Simulation summary

PET-OMat-S (machine-learned potential) gives KNaGeAs2 (Ima2, #46) a unit cell volume of 586.7 Å³ and a number of atoms in the cell of 20.